Simulation summary

Sr$_2$Cu$_2$O$_5$ in Pbam, no. 55 by r²SCAN => unit cell volume (18 atoms) 220.8 Å³
LaY$_2$ScO$_6$ in P3m1, no. 156 by GGA-PBE => unit cell volume (10 atoms) 138.7 Å³
Zn$_3$As$_2$ in P4$_2$/nmc, no. 137 by GGA-PBEsol => unit cell volume 799.4 Å³, number of formula units Z 8, volume per atom 19.98 Å³
Nb3As in Pm-3n by r²SCAN => conventional cell volume 134.7 Å³, number of formula units Z 2
K$_2$Na$_2$Pb$_2$PN$_3$ in Fmm2, no. 42 by GGA-PBE => volume of the conventional unit cell (40 atoms) 959.7 Å³, volume per atom 23.99 Å³
MgNb$_2$O$_6$ in Pbcn, no. 60 by DFT-LDA => cell volume V 394.2 Å³, number of formula units Z 4
Nb$_3$Co$_8$Al in R3m, no. 160 by PET-OMat-S (machine-learned potential) => cell volume (hexagonal axes, Z = 3) 448.7 Å³
Ni$_8$B$_3$C in P422, no. 89 by r²SCAN => unit cell volume 102.0 Å³, number of atoms in the cell 12
NaAc2InS5 in Cmc21 by r²SCAN => unit cell volume 892.4 Å³, number of formula units Z 4
Pd$_4$Ag$_5$ in Immm, no. 71 by MACE-MPA-0 (machine-learned potential) => unit cell volume (18 atoms) 301.6 Å³
TaTi2C3 in P-3m1 by r²SCAN => unit-cell volume 62.92 Å³, number of formula units Z 1
Fe$_2$NiTe$_2$ in Ibam, no. 72 by r2SCAN+rVV10 => volume of the unit cell 404.0 Å³, number of formula units Z 4
Sr$_2$HfTiO$_6$ in I4/m, no. 87 by HSE => unit-cell volume 253.8 Å³, number of atoms in the cell 20, volume per atom 12.69 Å³
BaAu2GeS4 in I222 by r²SCAN => volume of the unit cell 407.0 Å³, number of formula units Z 2, volume per atom 25.44 Å³
Nb$_5$V in C2/m, no. 12 by r²SCAN => cell volume V 207.2 Å³, number of atoms in the cell 12
Sc2Te3 in P21/m by GGA-PBEsol => unit cell volume (10 atoms) 287.9 Å³